Computed values

Compound, Space group, Method, Net moment [μB/atom]
monoclinic Cl₆Mn₂V, C2/m, r²SCAN+U+rVV10, 0.00